Rb1 W1 (Pm-3m) by DFT (PBEsol) (remark: doubtful: the cell and its end members may not have kept one structure) -> mixing energy relative to Rb and W in the Im-3m structure 3560 meV per atom